DFT results

Q: What does r2SCANh give for barium beryllium tin oxide (Ba$_{7}$BeSn$_{12}$O$_{32}$) (Cm, #8)?
A: The unit cell volume is 1660 Å³, the number of atoms in the cell is 104 and the volume per atom is 15.96 Å³.

Task: estimate the PBEsol result for silver subfluoride (Ag2F) (P-3m1).
Answer: unit-cell volume 43.00 Å³ and number of atoms in the cell 3